At the PBEsol level, PdCoMn<sub>2</sub> [P4/mmm, #123] shows an enthalpy of formation of 0.1 eV atom⁻¹.

According to r2SCAN, PtRh<sub>9</sub>V<sub>2</sub> [P4/mmm, #123] has a bulk modulus B<sub>0</sub> of 276 GPa.

At the r²SCAN+U level, MgMn2(PO4)2 [P1] shows a calculated direct band gap of 3.87 eV.

According to r²SCAN+rVV10 with HSE06 band edges, a Se-on-As substitution in anorpiment (arsenic trisulfide) (Wyckoff position 2i (0.06, 0.14, 0.33)) has a charge-state transition level (0/+) referenced to the VBM of 1.04 eV, a donor ionization energy (0/+) of 1.60 eV, an acceptor ionization energy (−/0) of 1.24 eV and a charge-state transition level (−/0) under the CBM of 1.40 eV.

At the r²SCAN shifted to the HSE06 gap level, HgCuCsF<sub>6</sub> [Imma, #74] shows a refractive index n (λ → ∞) of 1.72, an optical permittivity ε<sub>opt</sub> of 2.94, a n at 589 nm of 1.79, a birefringence Δn at long wavelengths of 0.071, a birefringence at 589 nm of 0.105 and a lowest photon energy with direct absorption coefficient α<sub>dir</sub> ≥ 1 μm⁻¹ of 3.06 eV.

At the r2SCAN level, SrLi<sub>2</sub>GeS<sub>4</sub> [I-42m, #121] (remark: signs depend on the cell's orientation) shows a second harmonic generation (SHG) coefficient d<sub>14</sub> of -7.15 pm/V.

According to r²SCAN+rVV10, La6CuSb2 [P-62m] has an enthalpy of formation of -0.7 eV atom⁻¹.

According to r²SCAN+U, WVBaO<sub>6</sub> [C2, #5] has a J<sub>s</sub> of 0.088 T.